Simulation summary

Task: estimate the r²SCAN result for SrAg2Si2 (No. 139).
Answer: real permittivity ε′ at 633 nm 1.3 and Im(ε) at 633 nm 6.8

Q: What does r²SCAN give for rutile-type IrO2?
A: The B_0 is 299 GPa.

Task: estimate the r²SCAN result for ordered W0.5Mo0.5O3 (No. 160).
Answer: Mo–O nearest-neighbor distance 1.77 Å and W–O nearest-neighbor distance 1.78 Å

Task: estimate the SOGGA result for GeSn10C3 (No. 160) (remark: doubtful: it includes the strain energy of another functional's geometry).
Answer: ΔH_f 0.49 eV per atom

Task: estimate the GGA-PBEsol result for InAl2PAs2 (No. 156) (+2% uniaxial deformation along [0001]).
Answer: lowest ω_opt(Γ) (< 0 if imaginary) 48.95 1/cm, directionally averaged lattice thermal conductivity κ_L at 300 K 17.18 W m-1 K-1, lattice thermal conductivity perpendicular to the c axis at 300 K 20.00 W m-1 K-1, lattice contribution to the c-axis thermal conductivity at 300 K 11.54 W m-1 K-1 and κ_l,avg (300 K, no isotope scattering) 17.19 W m-1 K-1

Q: What does GGA-PBEsol give for the Cu2HgGeSTe3(010) surface (No. 8) (4.2-Å-thick slab)?
A: The specific surface energy is 0.39 J/m^2.

Task: estimate the MACE-MPA-0 (machine-learned potential) result for MgMnCoPt (No. 216) (constrained to the MgMnRhPt lattice).
Answer: G_H 39.01 GPa, E_Hill 104.1 GPa, C11 116.8 GPa, C12 99.04 GPa, C44 91.81 GPa and Poisson's ratio ν_H in the Hill approximation 0.335

Q: What does HSE give for EuGd2O4 (No. 227)?
A: The theoretical band gap E_g is 2.08 eV.